DFT results

| Compound | Space group | System | Method | Adsorption energy of S by a learned potential, on a structure that it relaxed and DFT didn't [eV] |
|---|---|---|---|---|
| Pd$_{2}$Cu$_{9}$Au$_{2}$Zn$_{3}$Sb$_{2}$ (100) surface | #139 | slab: large | learned potential, on a structure that it relaxed and DFT didn't | -1.90 |